1. Gd3InS6 in Pnnm: DFT (r2SCAN) cell volume V 874.8 Å³, number of atoms in the cell 40
2. SrCu2Te2 in Pnma: r2SCAN+rVV10 cell volume V (20 atoms) 482.4 Å³
3. Cu2O in Pn-3m: DFT (r2SCAN) cell volume V (6 atoms) 76.54 Å³, volume per atom 12.76 Å³
4. InGaTe2 in P4/mmm: MACE-MPA-0 (machine-learned potential) cell volume V 114.0 Å³, number of formula units Z 1